(100)-oriented β-Zr surface (Im-3m), Zr-terminated, with Zr beneath by r²SCAN -> surface energy σ 1.50 J m-2; vs measured: Zr (α (hcp), P63/mmc): mean surface energy = 1.9 J/m²
(001)-oriented Ba24RhN7F24 surface (Cm) by r²SCAN -> surface energy σ 0.34 J m-2